| crystal | symmetry | system | method | work function [eV] |
|---|---|---|---|---|
| Ca2Cu2Al3 | C2/m | (20-1) surface, ending in half a plane of Ca over Al | r²SCAN | 3.0 |
| Mo2TaS6 | Cm | sheet, 1 layer thick | HSE06+D3(BJ) | 6.1 |
| Sc4GeTe3(101) surface | I4/mmm | half a layer of ScTe termination above Te | r²SCAN | 3.4 |
| YbRh2Si2 | I4/mmm | (103) surface, ending in Rh over Si | r²SCAN | 4.0 |